[hybrid DFT (HSE06)] C14H12O2S2 [P-1]: theoretical direct gap Eg^dir = 4.28 eV, theoretical band gap with SOC = 4.24 eV